Computed values

P2/c YTaO4(010) on P42/mnm TiO2(100) was studied in r²SCAN+rVV10, where its work of separation per unit area equals 0.682 J m-2, its shortest nearest-neighbour distance across the interface equals 1.98 Å and its interface dipole (ID) equals -0.430 eV. Within r²SCAN+rVV10, a film of InSiTe$_{3}$(0001) (P$\bar{3}$1m) on InN(0001)A (P6$_{3}$mc) is found to have a work of separation per unit area of 1.40 J m-2 and a shortest nearest-neighbour distance across the interface of 1.69 Å. Within r²SCAN+rVV10, a film of Ir(111) (Fm$\bar{3}$m) on PtS$_{2}$(0001) (P$\bar{3}$m1) (remark: this method failed a lab check: work of separation) is found to have a work of separation per unit area of 1.68 J m-2. Fddd TiSi2(001) on Fm-3m Li3Sb(111) was studied in r²SCAN+rVV10 (remark: this method failed a lab check: work of separation), where its work of separation per unit area equals 1.31 J m-2.